Calculated properties

Within DFT-HSE06, LiZnAlSb2 [P-4m2] is found to have a unit cell volume of 122.2 Å³, a number of formula units Z of 1 and a volume per atom of 24.43 Å³.
YScO3 [P63cm] was studied in DFT-r2SCAN, where its cell volume (30 atoms) equals 401.1 Å³.
Within r2SCAN+rVV10, PbLu4Se3 [I4/mmm] is found to have a unit cell volume (16 atoms) of 379.4 Å³.
InGaAsSb [Pmm2] was studied in revTPSS, where its volume of the unit cell (8 atoms) equals 229.2 Å³.
CsNa2BP2 [R-3m] was studied in r2SCAN+rVV10, where its unit cell volume (hexagonal axes, 18 atoms) equals 504.4 Å³.
LaNiSi [I41md] was studied in DFT-r2SCAN, where its volume of the conventional unit cell (12 atoms) equals 244.7 Å³.
Within PET-OMat-S (machine-learned potential), Pt2NiCo3 [C2/m] is found to have a volume of the unit cell (12 atoms) of 152.2 Å³.
Within optB88-vdW, W2IrRh [P4/mmm] is found to have a unit-cell volume of 60.44 Å³ and a number of atoms in the cell of 4.
Within DFT-PBEsol, FeCoSi [P6_3/mmc] is found to have a cell volume of 63.82 Å³ and a number of atoms in the cell of 6.
Ge3Si3N8 [Imm2] was studied in PET-OMAD-S (machine-learned potential), where its unit cell volume equals 254.9 Å³ and its number of formula units Z equals 2.
C [Fd-3m] was studied in r2SCAN+D3(BJ), where its unit cell volume equals 44.87 Å³ and its number of atoms in the cell equals 8.
Within DFT-PBE, Ca2TiGeO6 [R3] is found to have a volume of the unit cell (hexagonal axes, 30 atoms) of 367.3 Å³.
Within DFT-PBE, MnAl3BC2 [P6_3/mmc] is found to have a cell volume V (14 atoms) of 159.2 Å³.
TaMoZn4 [F-43m] was studied in rMS-RPBEl, where its cell volume (24 atoms) equals 337.6 Å³ and its volume per atom equals 14.07 Å³.
SrNi2Ge2 [I4/mmm] was studied in vdW-DF-cx, where its unit-cell volume equals 174.5 Å³ and its number of atoms in the cell equals 10.
Within DFT-PBEsol, CaIn2Po4 [I422] is found to have a volume of the unit cell of 486.7 Å³, a number of formula units Z of 2 and a volume per atom of 34.76 Å³.
Within HSE06+D3, Ti3O5(OH)2 [C2/m] is found to have a unit-cell volume of 538.1 Å³ and a number of formula units Z of 4.
Within DFT-PBEsol, BaMgNi5P2 [P4/mmm] is found to have a unit cell volume (Z = 1) of 136.2 Å³.
Al3Cu2 [P-3m1] was studied in SevenNet-l3i5 (machine-learned potential), where its unit-cell volume (5 atoms) equals 74.61 Å³.
Within DFT-PBE, GaAlP2 [P3m1] is found to have a volume of the conventional unit cell of 83.55 Å³, a number of formula units Z of 1 and a volume per atom of 20.89 Å³.
GdZn3N3 [P6_3/mmc] was studied in DFT-r2SCAN, where its cell volume V (Z = 2) equals 175.3 Å³.
TiSiO4 [Cmmm] was studied in MACE-MPA-0 (machine-learned potential), where its volume of the conventional unit cell equals 111.1 Å³, its number of atoms in the cell equals 12 and its volume per atom equals 9.255 Å³.
Within DFT-r2SCAN, Sr2TiSnO6 [Fm-3m] is found to have a unit cell volume of 505.9 Å³, a number of atoms in the cell of 40 and a volume per atom of 12.65 Å³.
Within CHGNet 0.3.0 (machine-learned potential), MgCdSTe [R3m] is found to have a cell volume (hexagonal axes, 12 atoms) of 350.5 Å³.